Pb2TcBr8 [C2/m, No. 12]; r²SCAN+rVV10 shifted to the HSE06 gap; refractive index in the long-wavelength limit 2.30; high-frequency dielectric constant 5.27; real refractive index (589 nm) 2.76; static electronic birefringence 0.211; Δn(589 nm) 0.800; direct absorption edge (α = 1 μm⁻¹) 2.24 eV
TiTeSe4 [C2/m, No. 12]; r²SCAN+rVV10 shifted to the HSE06 gap; refractive index in the long-wavelength limit 4.62; high-frequency dielectric constant 21.3; real refractive index (589 nm) 2.83; static electronic birefringence 2.026; Δn(589 nm) 2.029; direct absorption edge (α = 1 μm⁻¹) 0.72 eV
C12H16MoO7P [P-1]; r²SCAN+rVV10 shifted to the HSE06 gap; refractive index in the long-wavelength limit 1.86; high-frequency dielectric constant 3.46; real refractive index (589 nm) 1.94; static electronic birefringence 0.117; Δn(589 nm) 0.147; Abbe number 13
ordered CuInTe1.5S0.5 [C2, No. 5]; r²SCAN+rVV10 shifted to the HSE06 gap; refractive index in the long-wavelength limit 3.15; high-frequency dielectric constant 9.93; real refractive index (589 nm) 3.86; static electronic birefringence 0.132; Δn(589 nm) 0.170; direct absorption edge (α = 1 μm⁻¹) 1.03 eV
Rb3CeSc3Se8 [R-3m, No. 166]; r²SCAN+rVV10 shifted to the HSE06 gap; refractive index in the long-wavelength limit 2.40; high-frequency dielectric constant 5.74; real refractive index (589 nm) 2.69; static electronic birefringence 0.256; Δn(589 nm) 0.480; direct absorption edge (α = 1 μm⁻¹) 2.34 eV
La3(SeO3)4F [P63mc]; r²SCAN shifted to the HSE06 gap; refractive index in the long-wavelength limit 1.75; high-frequency dielectric constant 3.06; real refractive index (589 nm) 1.78; static electronic birefringence 0.001; Δn(589 nm) 0.000; Abbe number 41
MgCdS2 [P4/mmm]; r²SCAN shifted to the HSE06 gap; refractive index in the long-wavelength limit 2.47; high-frequency dielectric constant 6.11; real refractive index (589 nm) 2.61; static electronic birefringence 0.003; Δn(589 nm) 0.006; direct absorption edge (α = 1 μm⁻¹) 2.57 eV
LuWO4Cl [P-1, No. 2]; r²SCAN shifted to the HSE06 gap; refractive index in the long-wavelength limit 1.92; high-frequency dielectric constant 3.68; real refractive index (589 nm) 1.96; static electronic birefringence 0.065; Δn(589 nm) 0.070; Abbe number 36
Rb2ZnSbH [P21/m, No. 11]; r²SCAN+rVV10 shifted to the HSE06 gap; refractive index in the long-wavelength limit 2.40; high-frequency dielectric constant 5.74; real refractive index (589 nm) 2.96; static electronic birefringence 0.567; Δn(589 nm) 1.138; direct absorption edge (α = 1 μm⁻¹) 2.32 eV
HgSbF6 [P42/mcm, No. 132]; r²SCAN shifted to the HSE06 gap; refractive index in the long-wavelength limit 1.98; high-frequency dielectric constant 3.92; static electronic birefringence 0.300; Δn(589 nm) 0.816; direct absorption edge (α = 1 μm⁻¹) 1.52 eV; calculated absorption onset relative to the band gap 0.42 eV
CdPuO4(OH)2 [P1, No. 1]; r²SCAN shifted to the HSE06 gap; refractive index in the long-wavelength limit 2.07; high-frequency dielectric constant 4.29; real refractive index (589 nm) 2.19; static electronic birefringence 0.385; Δn(589 nm) 0.448; direct absorption edge (α = 1 μm⁻¹) 2.55 eV
CrHCl4 [C2/c, No. 15]; r²SCAN+U+rVV10 shifted to the HSE06 gap; refractive index in the long-wavelength limit 1.83; high-frequency dielectric constant 3.35; real refractive index (589 nm) 1.88; static electronic birefringence 0.135; Δn(589 nm) 0.141; Abbe number 23
Cs3LaAc2Te6 [C2/m, No. 12]; r²SCAN shifted to the HSE06 gap + spin-orbit coupling; refractive index in the long-wavelength limit 2.34; high-frequency dielectric constant 5.46; real refractive index (589 nm) 2.58; static electronic birefringence 0.099; Δn(589 nm) 0.174; direct absorption edge (α = 1 μm⁻¹) 2.52 eV
Ca2PbBr6 [C2/m]; r²SCAN shifted to the HSE06 gap + spin-orbit coupling; refractive index in the long-wavelength limit 1.95; high-frequency dielectric constant 3.79; real refractive index (589 nm) 2.02; static electronic birefringence 0.076; Δn(589 nm) 0.087; Abbe number 17
Cs3Sm2TbSe6 [C2/m, No. 12]; r²SCAN+rVV10 shifted to the HSE06 gap; refractive index in the long-wavelength limit 2.29; high-frequency dielectric constant 5.24; real refractive index (589 nm) 2.44; static electronic birefringence 0.082; Δn(589 nm) 0.117; Abbe number 10
Ti(PO4)F [C2/c, No. 15]; r²SCAN shifted to the HSE06 gap; refractive index in the long-wavelength limit 1.88; high-frequency dielectric constant 3.52; real refractive index (589 nm) 1.93; static electronic birefringence 0.184; Δn(589 nm) 0.216; Abbe number 21